First-principles data

compound & symmetry & method & result \\
\hline
orthorhombic InGaS₃ & No. 36 & HSE & total spin moment per formula unit 0.00 μB \\
orthorhombic InZrTaN₄ & No. 74 & r²SCAN & net magnetic moment 0.00 μB per formula unit \\
hexagonal Ta₃AsS₃ & No. 176 & r²SCAN & magnetic moment 0.00 μB/formula unit \\
Ag4AlIr3(SO4)8 & C2/m & HSE & magnetic moment per formula unit 0.00 μB \\
ScTe4 & P4/mcc & r2SCAN+rVV10 & net magnetisation 0.00 μB per formula unit \\
orthorhombic In₂GaAlO₆ & No. 33 & r²SCAN & net magnetisation 0.00 μB per formula unit \\
trigonal VMn₂ & No. 164 & r²SCAN & net magnetic moment 0.00 μB per formula unit \\
tetragonal Zr₂TiO₆ & No. 136 & HSE & total spin moment 0.00 μB/formula unit \\